First-principles data

Within r2SCAN, tetragonal Fe2 Sb2 Ta1 V1 (space group P-4m2) is found to have a calculated band gap of 0.13 eV.
monoclinic Co4 Ni1 Pt1 (space group P2₁/m) was studied in r2SCAN, where its density equals 11.72 g/cm³, its energy above competing phases equals 20 meV/atom and its states at Fermi level equals 0.56 per eV per atom.
orthorhombic F6 Hf1 Li1 Rb1 (space group Pnma) was studied in HSE06, on the structure from r2SCAN, where its electronic permittivity in HSE06 equals 1.98.
Within PBEsol, hcp lutetium (at a pressure of 8 GPa) is found to have a calculated band gap of 0.00 eV. Experimentally, Lu (P63/mmc) at ambient pressure has a band gap of 0 eV (a metal, no gap).
MoTe₂ doped to 10^16.5 cm⁻³ with titanium and grown at 675 °C with the anion chemical potential a fraction 1 of the way from the anion-poor to the anion-rich limit was studied in VASP (PBEsol), where its log10 of the holes per cm³ equals 16.49, its log10 of the solubility per cm³ equals 19.39 and its supersaturation equals -0.610 eV.
tetragonal Mg1 S2 Zr1 (space group P4/mmm) (wavelength: 633, thickness: 10) was studied in PBEsol, from the optical spectrum, where its plasma energy of the free electrons equals 6.29 eV.
rhombohedral Cs1 Lu1 S2 (space group R-3m) was studied in r2SCAN, where its volume equals 27.8 Å³/atom.
Cs2NaEuBr6 (space group Fm-3m) was studied in r2SCAN+rVV10 (remark: the magnetic order is undecided), where its magnetic moment equals 0.00 μB/atom.
rhombohedral Mo3 O8 Zn2 (space group R-3m) was studied in r2SCAN+U, where its largest atomic moment equals 1.12 μB and its magnetisation equals 0.00 T.
Within r2SCAN+U, monoclinic Cl3 Mn1 Mo1 S1 (space group C2/c) is found to have a largest atomic moment of 4.43 μB, a magnetisation of 0.00 T and a lead of parallel spins over the best other order of -188.8 meV per magnetic atom.
Within PET-OMAD-S (machine-learned potential), Heusler TiAu₂In is found to have a formation energy of -0.33 eV/atom.
Within PBEsol, cubic lithium barium fluoride (space group Pm-3m) (+1% [001] uniaxial strain) is found to have a lowest optical phonon at the zone centre (negative if imaginary) of 121.7 cm⁻¹, a mean lattice thermal conductivity at 300 K of 2.613 W/(m K), a lattice thermal conductivity across the c axis at 300 K of 2.647 W/(m K), a lattice thermal conductivity along the c axis at 300 K of 2.547 W/(m K) and a mean lattice thermal conductivity at 300 K with a single isotope of each element of 2.623 W/(m K).
Within HSE (25% exact exchange, 33% in cubic BN) defect energies in mass action, as-grown diamond (C) with 10^20.35 cm⁻³ B doping (growth temperature 1700 °C) is found to have a log10 of the holes per cm³ of 19.70, a log10 of the solubility per cm³ of 19.82 and a supersaturation of 0.476 eV.
hexagonal B2 Ir3 (space group P6₃/mmc) was studied in r2SCAN, where its volume equals 11.7 Å³/atom.
tetragonal Ba1 Fe1 O6 Ra1 W1 (space group I-4m2) was studied in r2SCAN+U, where its magnetic moment equals 0.00 μB/atom.
Within rev-vdW-DF2, SnCl2F2 (space group Immm) is found to have a density of 3.14 g/cm³ and an energy above competing phases of 91 meV/atom.
hexagonal Al5 Au1 Gd3 (space group P-62m) was studied in r2SCAN, where its density equals 6.97 g/cm³, its energy above competing phases equals 50 meV/atom, its cohesive energy equals 4.32 eV/atom and its states at Fermi level equals 0.35 per eV per atom.
Within r2SCAN, orthorhombic Cs2 Ga1 Li3 O4 (space group Ibam) is found to have a density of 4.70 g/cm³, an energy above competing phases of -26 meV/atom and a cohesive energy of 3.95 eV/atom.
Antimony at the selenium position (site 3 of 5) in trigonal ordered Hf₀.₈Zr₀.₂Se₂ (space group P-3m1) (Sb doping level: 10%) was studied in r2SCAN+D3(BJ), where its lattice constant a equals 3.728 Å, its lattice constant c equals 31.68 Å, its mean distance from the doped site to its 3 nearest neighbours equals 3.014 Å and its change in volume per atom equals 0.988 %.
Within MACE-MPA-0 (machine-learned potential), rhombohedral B1 In1 P2 (space group R-3m) is found to have a volume of 16.8 Å³/atom.
trigonal Bi1 Li1 Te2 (space group P-3m1) was studied in r2SCAN, where its hole mass in the heaviest direction equals 0.58 mₑ, its holes' distance to the next band at their edge equals 0.46 eV, its electrons' least distance to the next band, among the states near their edge equals 0.41 eV, its holes' least distance to the next band, among the states near their edge equals 0.33 eV and its complexity factor of the electrons in r2SCAN equals 1.4.
Within a learned potential, on a structure that the potential relaxed and DFT didn't, monoclinic B2 Cs1 F7 (space group C2) is found to have a volume by a learned potential, on a structure that it relaxed and DFT didn't of 17.70 Å³ per atom, a formation energy by a learned potential, on a structure that it relaxed and DFT didn't of -3.172 eV per atom and an energy above rivals by a learned potential, on a structure that it relaxed and DFT didn't of 14 meV per atom.
Within r2SCAN+rVV10, hexagonal As1 Ge1 Na1 (space group P6₃mc) is found to have a density of 4.09 g/cm³ and a cohesive energy of 3.10 eV/atom.
MgNb2MoH4 (space group P4/mmm) was studied in linear response in PBEsol, where its electron-phonon coupling λ equals 0.46.